First-principles data

Calculations on LaAg2GaAl intermetallic (P4/nmm) with r2SCAN yield a Vzz at the La nucleus of 5.20 ×10²¹ V/m², a La quadrupolar asymmetry parameter ηQ of 0.00, a magnitude of the La quadrupole coupling constant of 25.9 MHz, a La NQR frequency ν_NQR (highest line) of 5.55 MHz, a Vzz at the Ga nucleus of -5.49 ×10²¹ V/m² and a Ga quadrupolar asymmetry parameter ηQ of 0.00.
Calculations on Zr2CN (R-3m) with r2SCAN yield a Vzz at the Zr nucleus of 0.37 ×10²¹ V/m², a Zr quadrupolar asymmetry parameter ηQ of 0.00, a magnitude of the Zr quadrupole coupling constant of 1.57 MHz, a Zr NQR frequency ν_NQR (highest line) of 0.470 MHz, a Vzz at the C nucleus of 0.13 ×10²¹ V/m² and a C quadrupolar asymmetry parameter ηQ of 0.00.
With r²SCAN+rVV10, we obtain for C14H10Cl4Fe2N8 (P21/c) a Vzz at the Fe nucleus of 16.1 ×10²¹ V/m² and a Fe quadrupolar asymmetry parameter ηQ of 0.62.
With r²SCAN+rVV10, we obtain for MnGaAlSe4 (I-4) a Vzz at the Se nucleus of -17.1 ×10²¹ V/m² and a Se quadrupolar asymmetry parameter ηQ of 0.92.
Calculations on TiRh2Cd intermetallic (P4/mmm) with r2SCAN yield a Vzz at the Ti nucleus of 2.76 ×10²¹ V/m², a Ti quadrupolar asymmetry parameter ηQ of 0.00, a magnitude of the Ti quadrupole coupling constant of 16.5 MHz, a Ti NQR frequency ν_NQR (highest line) of 3.53 MHz, a Vzz at the Rh nucleus of -4.64 ×10²¹ V/m² and a Rh quadrupolar asymmetry parameter ηQ of 0.00.
Calculations on Ba2GaF8 (barium gallium fluoride) (P-1) with r2SCAN yield a Vzz at the Ba nucleus of -6.06 ×10²¹ V/m², a Ba quadrupolar asymmetry parameter ηQ of 0.64, a magnitude of the Ba quadrupole coupling constant of 34.6 MHz, a Ba NQR frequency ν_NQR (highest line) of 18.4 MHz, a Vzz at the Ga nucleus of 4.18 ×10²¹ V/m² and a Ga quadrupolar asymmetry parameter ηQ of 0.45.
Calculations on V5WMo2 (Pbam) with r2SCAN yield a Vzz at the W nucleus of 8.16 ×10²¹ V/m², a W quadrupolar asymmetry parameter ηQ of 0.79, a Vzz at the Mo nucleus of -5.95 ×10²¹ V/m², a Mo quadrupolar asymmetry parameter ηQ of 0.74, a magnitude of the Mo quadrupole coupling constant of 3.16 MHz and a Mo NQR frequency ν_NQR (highest line) of 0.873 MHz.
With r²SCAN+U+rVV10, we obtain for Pb3MnCl8 (C222) a Vzz at the Mn nucleus of -0.53 ×10²¹ V/m², a Mn quadrupolar asymmetry parameter ηQ of 0.43, a magnitude of the Mn quadrupole coupling constant of 4.27 MHz and a Mn NQR frequency ν_NQR (highest line) of 1.24 MHz.